Crystal, Symmetry, System, Theory, Remark, ΔH_f [eV atom⁻¹], experiment
Tl3Bi2NpSe6, C2/m, -, r2SCAN+rVV10, -, -0.79, -
K3Pu3TeS8, R-3m, -, r2SCAN+rVV10, -, -1.57, -
Ag4Ir3BS8O32, C2/m, -, HSE06, -, -1.05, -
Mg2Zn3Se2Te3, R3m, -, r2SCAN, -, -0.86, -
Ru3NiAl4, Pmmm, -, MACE-MPA-0 (machine-learned potential), -, -0.70, -
Cu6InGa, P-6m2, -, PBEsol, -, -0.04, -
Gd2Sc2Ge2O, I4/mmm, -, r2SCAN, -, -1.65, -
Pt5Cu3, Cmmm, -, r2SCAN+rVV10, -, -0.13, -
Mn4AuGaC2, P-6m2, -, r2SCAN, -, -0.14, -
MgCr2Se4, Fd-3m, -, r2SCAN+rVV10, -, -1.02, -
YCuS2, P3m1, -, r2SCAN, -, -1.62, -
Zn2AlAsO6, P-31m, -, r2SCAN+rVV10, -, -1.82, -
Rb2Hg(CO3)2, C2/m, -, r2SCAN, -, -1.49, -
wurtzite LiF, -, -, r2SCAN, -, -3.14, "LiF (Fm-3m): formation enthalpy -611.7 kJ/mol, or -3.17 eV/atom (298 K)"
NiGeIrO6, P312, -, r2SCAN+U, -, -1.23, -
Y2MgSnN, P4/mmm, -, r2SCAN, -, -1.06, -
inverse perovskite Sr3SbN, -, -, r2SCAN, -, -1.13, -
Hf3Sn, P63/mmc, -, LAK, doubtful: it includes the strain energy of another functional's geometry, -0.13, -
HgGaBr4, P-1, -, r2SCAN+D3(BJ)+SOC, -, -1.00, -
La2Pt2In, P4/mbm, -, LDA, -, -1.03, -
Ni4In3Sn3, P2/c, 2 + 2 superlattice, PBEsol, -, -0.17, -
CaCo9Si4, I4/mcm, -, r2SCAN, -, -0.32, -
LiSiS2, P2/m, -, HSE06, -, -0.97, -
Co3PtNi2, P3m1, -, LDA, doubtful: it includes the strain energy of another functional's geometry, 0.09, -